Simulation summary

At the PBEsol level, Ir1 Zr1 (space group Pmma, #51) shows a unit-cell volume (4 atoms) of 69.32 Å³.
According to r2SCAN+U, F6 Hf1 V1 (space group C2/m, #12) has a unit-cell volume of 263.7 Å³ and a number of formula units Z of 2.
According to r2SCAN, Au2 Sn1 Y2 (space group P42/mnm, #136) has a unit-cell volume of 467.0 Å³ and a number of formula units Z of 4.
According to PET-OMAD-S (machine-learned potential), Ge2 Pb1 Si1 (space group F-43m, #216) has a unit-cell volume of 1668 Å³ and a number of atoms in the cell of 64.
According to PBEsol, Al1 Ge2 O6 Ta1 (space group P4/mmm, #123) has a unit-cell volume of 114.2 Å³, a number of formula units Z of 1 and a volume per atom of 11.42 Å³.
According to SevenNet-0 (machine-learned potential), InAl5 (space group C2/m) (remark: doubtful: it relaxed to a cell whose proportions differ from the given one's by over 8%) has a unit-cell volume of 224.2 Å³ and a number of atoms in the cell of 12.
According to r2SCAN, Bi2 Se2 Te1 (space group Immm, #71) has a unit-cell volume (10 atoms) of 346.6 Å³.
According to r2SCAN+U, Ce3 K3 O8 Pu1 (space group R-3m, #166) has a unit-cell volume (hexagonal axes, 45 atoms) of 854.1 Å³.